Computed values

| formula | case | method | workfunction [eV] |
|---|---|---|---|
| L12 TiRh3 (110) | outermost layer 2 Rh, subsurface TiRh | r2SCAN | 4.4 |